DFT results

When tetragonal SrCu6As4 (space group I4/mmm, tetragonal) is calculated with DFT-r2SCAN, the n(Cu 3d) per atom summed over filled states is 9.7, the occupied Cu 3d band center relative to the Fermi level is -3.07 eV, the n(As 4s) per atom summed over filled states is 1.7, the occupied As 4s band center relative to the Fermi level is -11.73 eV, the n(As 4p) per atom summed over filled states is 4.2 and the occupied As 4p band center relative to the Fermi level is -3.93 eV.
We ran DFT-r2SCAN on cubic Cs2AgLuF6 (space group Fm-3m, cubic) and found that its n(Cs 5p) per atom summed over filled states is 5.9, its mean energy of the filled cesium 5p states measured from the valence band edge is -6.95 eV, its n(Ag 4d) per atom summed over filled states is 10, its mean energy of the filled silver 4d states measured from the valence band edge is -0.69 eV, its n(Lu 5d) per atom summed over filled states is 1.1 and its mean energy of the filled lutetium 5d states measured from the valence band edge is -4.24 eV.
When monoclinic Sr8GaGe2 (space group C2/m, monoclinic) is calculated with DFT-r2SCAN, the n(Ga 4s) per atom summed over filled states is 1.7, the occupied Ga 4s band center relative to the Fermi level is -5.75 eV, the n(Ga 4p) per atom summed over filled states is 3.5, the occupied Ga 4p band center relative to the Fermi level is -1.04 eV, the n(Ge 4s) per atom summed over filled states is 1.8 and the occupied Ge 4s band center relative to the Fermi level is -7.94 eV.
When orthorhombic Ca2MnAs2 (space group Cmc21, orthorhombic) is calculated with DFT-r2SCAN, the n(Mn 3d) per atom summed over filled states is 5.5, the mean energy of the filled manganese 3d states measured from the valence band edge is -2.73 eV, the n(As 4s) per atom summed over filled states is 1.8, the mean energy of the filled arsenic 4s states measured from the valence band edge is -9.91 eV, the n(As 4p) per atom summed over filled states is 4.8 and the mean energy of the filled arsenic 4p states measured from the valence band edge is -1.73 eV.
When trigonal BaFeRuO6 (space group P312, trigonal) is calculated with r2SCAN+U, the n(Ba 5p) per atom summed over filled states is 5.9, the occupied Ba 5p band center relative to the Fermi level is -11.16 eV, the n(Fe 3d) per atom summed over filled states is 5.6, the occupied Fe 3d band center relative to the Fermi level is -5.70 eV, the n(Ru 4d) per atom summed over filled states is 5.3 and the occupied Ru 4d band center relative to the Fermi level is -5.53 eV.
When rhombohedral Ba3Sc4O9 (space group R-3, rhombohedral) is calculated with DFT-r2SCAN, the n(Ba 5p) per atom summed over filled states is 5.9, the mean energy of the filled barium 5p states measured from the valence band edge is -10.82 eV, the n(Sc 3d) per atom summed over filled states is 1.3, the mean energy of the filled scandium 3d states measured from the valence band edge is -2.15 eV, the n(O 2p) per atom summed over filled states is 5.1 and the mean energy of the filled oxygen 2p states measured from the valence band edge is -1.59 eV.
We ran DFT-r2SCAN on CaMnOSe (space group Pca21) and found that its n(Mn 3d) per atom summed over filled states is 5.3, its mean energy of the filled manganese 3d states measured from the valence band edge is -2.03 eV, its n(O 2p) per atom summed over filled states is 5.3, its mean energy of the filled oxygen 2p states measured from the valence band edge is -4.08 eV, its n(Se 4p) per atom summed over filled states is 5.4 and its mean energy of the filled selenium 4p states measured from the valence band edge is -2.22 eV.
When Nb14InSn (space group Cmmm) is calculated with DFT-r2SCAN, the n(Sn 5s) per atom summed over filled states is 1.2, the occupied Sn 5s band center relative to the Fermi level is -8.44 eV, the n(Sn 5p) per atom summed over filled states is 2.8 and the occupied Sn 5p band center relative to the Fermi level is -3.30 eV.
We ran r2SCAN+rVV10 on monoclinic HfS2I2 (space group C2/m, monoclinic) and found that its n(Hf 5d) per atom summed over filled states is 2.8, its n(S 3p) per atom summed over filled states is 4.2, its mean energy of the filled sulfur 3p states measured from the valence band edge is -3.23 eV, its n(I 5p) per atom summed over filled states is 5.2 and its mean energy of the filled iodine 5p states measured from the valence band edge is -1.87 eV.
We ran DFT-r2SCAN on monoclinic V8Mo3 (space group C2/m, monoclinic) and found that its n(V 3d) per atom summed over filled states is 3.9, its occupied V 3d band center relative to the Fermi level is -1.46 eV, its n(Mo 4d) per atom summed over filled states is 5.5 and its occupied Mo 4d band center relative to the Fermi level is -2.18 eV.
We ran DFT-r2SCAN on cubic Li3TlZn4F12 (space group Im-3, cubic) and found that its n(F 2p) per atom summed over filled states is 5.8 and its mean energy of the filled fluorine 2p states measured from the valence band edge is -3.56 eV.
When LaZnSi (space group I-4m2) is calculated with DFT-r2SCAN, the n(Si 3p) per atom summed over filled states is 3.3 and the occupied Si 3p band center relative to the Fermi level is -2.60 eV.
When rhombohedral La2ZnCoO6 (space group R-3, rhombohedral) is calculated with r2SCAN+U, the n(Co 3d) per atom summed over filled states is 6.9, the mean energy of the filled cobalt 3d states measured from the valence band edge is -3.37 eV, the n(O 2p) per atom summed over filled states is 4.9 and the mean energy of the filled oxygen 2p states measured from the valence band edge is -2.24 eV.
When monoclinic Ac2N2Se (space group C2/c, monoclinic) is calculated with DFT-r2SCAN, the n(Se 4p) per atom summed over filled states is 4.5 and the mean energy of the filled selenium 4p states measured from the valence band edge is -3.19 eV.
We ran r2SCAN+rVV10 on hexagonal KSnSb (space group P63mc, hexagonal) and found that its n(Sb 5s) per atom summed over filled states is 1.7, its mean energy of the filled antimony 5s states measured from the valence band edge is -9.25 eV, its n(Sb 5p) per atom summed over filled states is 3.7 and its mean energy of the filled antimony 5p states measured from the valence band edge is -2.54 eV.
When orthorhombic AuSb2Se (space group Pmmm, orthorhombic) is calculated with DFT-r2SCAN, the n(Se 4p) per atom summed over filled states is 4.3 and the occupied Se 4p band center relative to the Fermi level is -4.11 eV.
When Y5PS5 (space group C2/m) is calculated with DFT-r2SCAN, the n(Y 4d) per atom summed over filled states is 2.0, the n(P 3p) per atom summed over filled states is 4.0, the occupied P 3p band center relative to the Fermi level is -3.48 eV, the n(S 3p) per atom summed over filled states is 4.7 and the occupied S 3p band center relative to the Fermi level is -4.50 eV.
We ran DFT-r2SCAN on orthorhombic ordered Hf0.5Ti0.5Ge2 (space group Amm2, orthorhombic) and found that its n(Hf 5d) per atom summed over filled states is 3.3, its occupied Hf 5d band center relative to the Fermi level is -3.29 eV, its n(Ti 3d) per atom summed over filled states is 3.0, its occupied Ti 3d band center relative to the Fermi level is -2.32 eV, its n(Ge 4s) per atom summed over filled states is 1.4 and its occupied Ge 4s band center relative to the Fermi level is -9.29 eV.
We ran r2SCAN+rVV10 on monoclinic Cs2SnBr4Cl2 (space group C2/m, monoclinic) and found that its n(Cs 5p) per atom summed over filled states is 6.0, its mean energy of the filled cesium 5p states measured from the valence band edge is -6.47 eV, its n(Sn 5s) per atom summed over filled states is 1.1, its mean energy of the filled tin 5s states measured from the valence band edge is -7.56 eV, its n(Sn 5p) per atom summed over filled states is 1.8 and its n(Br 4p) per atom summed over filled states is 5.5.
We ran DFT-r2SCAN on monoclinic NiRu2Pt8 (space group C2/m, monoclinic) and found that its n(Ni 3d) per atom summed over filled states is 8.7, its occupied Ni 3d band center relative to the Fermi level is -2.15 eV, its n(Ru 4d) per atom summed over filled states is 7.2, its occupied Ru 4d band center relative to the Fermi level is -3.04 eV, its n(Pt 5d) per atom summed over filled states is 8.9 and its occupied Pt 5d band center relative to the Fermi level is -3.72 eV.
When monoclinic Ni5(TeO3)4Br2 (space group C2/c, monoclinic) is calculated with r2SCAN+U+rVV10, the n(Ni 3d) per atom summed over filled states is 8.2, the mean energy of the filled nickel 3d states measured from the valence band edge is -2.89 eV, the n(Te 5s) per atom summed over filled states is 1.4, the mean energy of the filled tellurium 5s states measured from the valence band edge is -8.56 eV, the n(Te 5p) per atom summed over filled states is 1.9 and the mean energy of the filled tellurium 5p states measured from the valence band edge is -4.48 eV.
When tetragonal LaIrAuGe2 (space group P4/nmm, tetragonal) is calculated with DFT-r2SCAN, the n(La 5d) per atom summed over filled states is 2.1, the occupied La 5d band center relative to the Fermi level is -2.70 eV, the n(La 4f) per atom summed over filled states is 0.2, the occupied La 4f band center relative to the Fermi level is -1.94 eV, the n(Ir 5d) per atom summed over filled states is 8.1 and the occupied Ir 5d band center relative to the Fermi level is -2.89 eV.
We ran DFT-r2SCAN on monoclinic La8IrAl2 (space group C2/m, monoclinic) and found that its n(La 5d) per atom summed over filled states is 2.3, its occupied La 5d band center relative to the Fermi level is -1.44 eV, its n(La 4f) per atom summed over filled states is 0.2, its occupied La 4f band center relative to the Fermi level is -1.18 eV, its n(Ir 5d) per atom summed over filled states is 7.9 and its occupied Ir 5d band center relative to the Fermi level is -2.84 eV.
We ran r2SCAN+rVV10 on orthorhombic ZrBi2 (space group Pnnm, orthorhombic) and found that its n(Zr 4d) per atom summed over filled states is 3.2, its occupied Zr 4d band center relative to the Fermi level is -2.13 eV, its n(Bi 6s) per atom summed over filled states is 1.7, its occupied Bi 6s band center relative to the Fermi level is -11.20 eV, its n(Bi 6p) per atom summed over filled states is 3.3 and its occupied Bi 6p band center relative to the Fermi level is -3.02 eV.